{"formula": "Ba2Mo3N7", "sg": "No. 113", "xc": "r²SCAN", "remark": "the magnetic order is undecided", "maximum local magnetic moment [μ_B]": 0.25, "μ_0M_s [T]": 0.05, "Fermi-level spin polarization magnitude [%]": 80}